DFT results

Crystal & Space group & Case & Functional & Result & experimental value \\
\hline
BC8 silicon (Si) & - & at a pressure of 2 GPa & r²SCAN & lowest Γ-point phonon frequency excluding acoustic modes (imaginary reported as negative) 173.7 cm-1; C$_p$ at 300 K 20.13 J/(mol K); S(298.15 K) 19.81 J/(mol K) & Si (diamond, Fd-3m) at ambient pressure: standard entropy 18.8 J/(mol K) (298 K); Si (fcc, Fd-3m) at ambient pressure: heat capacity 19.7 J/(mol K) (293 K) \\
HgF2 & Fm-3m & - & r²SCAN & coefficient of linear expansion at 300 K averaged over the three principal axes 18.97 ×10⁻⁶ K⁻¹; mode-averaged Grüneisen parameter at T = 300 K 2.293; C$_p$ at 300 K 71.49 J/(mol K); S(298.15 K) 97.53 J/(mol K) & - \\
Ca-Zn-Ga compound CaZnGa$_4$ & Cmcm, orthorhombic & - & r²SCAN & energy above the hull (EAH) 106 meV/atom; atomization energy per atom 2.74 eV atom⁻¹; DOS at the Fermi level 0.30 per eV per atom; unrenormalized Sommerfeld coefficient γ$_0$ 4.26 mJ/(mol K²); crystal density 5.64 g/cm³ & - \\
Mn2Pt5Ga & Pbam & - & r²SCAN & energy above the hull (EAH) 0.0 meV/atom; atomization energy per atom 5.37 eV atom⁻¹; DOS at the Fermi level 0.36 per eV per atom; unrenormalized Sommerfeld coefficient γ$_0$ 6.80 mJ/(mol K²); crystal density 16.14 g/cm³; spin-orbit-corrected formation energy per atom -0.628 eV atom⁻¹ & - \\
Pd$_4$Ga$_3$Si (palladium gallium silicide) & R3, rhombohedral & - & r²SCAN & energy above the hull (EAH) 9 meV/atom; atomization energy per atom 4.31 eV atom⁻¹; DOS at the Fermi level 0.19 per eV per atom; unrenormalized Sommerfeld coefficient γ$_0$ 3.60 mJ/(mol K²); crystal density 9.46 g/cm³ & - \\
Hf-Pd-Au compound HfPd$_2$Au$_6$ & C2/m, monoclinic & - & r²SCAN & energy above the hull (EAH) 10 meV/atom; atomization energy per atom 4.24 eV atom⁻¹; DOS at the Fermi level 0.31 per eV per atom; unrenormalized Sommerfeld coefficient γ$_0$ 6.66 mJ/(mol K²); crystal density 16.94 g/cm³; spin-orbit-corrected formation energy per atom -0.352 eV atom⁻¹ & - \\
As1 O1 P1 Sc3 & P2$_1$/m, monoclinic & - & r²SCAN & energy above the hull (EAH) 103 meV/atom; atomization energy per atom 5.61 eV atom⁻¹; DOS at the Fermi level 0.32 per eV per atom; unrenormalized Sommerfeld coefficient γ$_0$ 4.50 mJ/(mol K²); crystal density 3.76 g/cm³ & - \\
Cu$_{11}$Sb$_3$ with 10 of 22 Cu atoms replaced by Au and 3 of 6 Sb atoms by Zn & - & - & r²SCAN & (V$_{compound}$ − V$_{elements}$)/V$_{elements}$ -4.80 %; formation energy -0.0184 eV/atom; energy above the convex hull of competing phases 0.066 eV/atom & - \\